Calculated properties

monoclinic HfO2, Ti-on-Hf substitution neighboring a Zr-on-Hf substitution by r2SCAN meta-GGA → trap level E_t − E_v (-/0) 3.31 eV, trap level E_t − E_v (2-/-) 4.40 eV